| crystal | symmetry | system | functional | remark | result |
|---|---|---|---|---|---|
| SiC | - | N$_\text{i}$ diffusion, 4H, q = -1 | CCSD(T) embedded in RPA+ | this method missed its lab check | migration barrier in the (0 0 1) plane 2.53 eV |
| TiO$_{2}$ | - | Ni$_\text{i}$ diffusion, anatase, q = +2, unpaired electrons: 2 | r²SCAN | this method missed its lab check | energy barrier for migration in three dimensions 0.65 eV |
| HfO$_{2}$ | - | Fe$_\text{i}$ diffusion, monoclinic, q = 0, unpaired electrons: 2 | r²SCAN | this method missed its lab check | migration barrier in the (1 0 0) plane 2.36 eV |
| SnO$_{2}$ | - | O vacancy hopping, rutile, q = +2 | HSE06 | not checked against measurements | single-hop diffusion barrier at the second-shortest hop distance of 2.92 Å 1.40 eV |
| Al$_{2}$O$_{3}$ | R$\bar{3}$c | diffusion of O-site N via O vacancies, corundum, q = +1 | r²SCAN | - | 3D migration energy barrier E$_{m}$ 2.65 eV; highest saddle-point energy for solute jumps 1.74 eV |
| CaF2 | Fm-3m | Sb migration by the interstitial mechanism, fluorite-type, charge +3 | HSE06 | 4 of the search's elastic bands or relaxations gave no result, which could hide a lower path; r2SCAN's barrier changed by -0.60 eV from the smaller supercell to the larger, so it may not be converged in the cell's size | 3D migration energy barrier E$_{m}$ 1.96 eV |
| HfSiO$_{4}$ | - | diffusion of O-site F via O vacancies, zircon-type, q = +1 | r²SCAN | this method missed its lab check | energy barrier for migration in three dimensions 4.23 eV |
| MgGeO$_{3}$ ilmenite | - | Mg vacancy hopping, ion charge: 2, path: the easiest | r2SCAN on a learned potential's paths | - | diffusion energy barrier 1.24 eV |